Simulation summary

When Sr2CaMg3 (space group P4/mmm) is calculated with r2SCAN, the energy above hull is 38 meV/atom, the cohesive energy is 1.86 eV/atom, the states at Fermi level is 0.87 per eV per atom, the unenhanced Sommerfeld coefficient is 12.30 mJ/(mol K²) and the density is 2.27 g/cm³.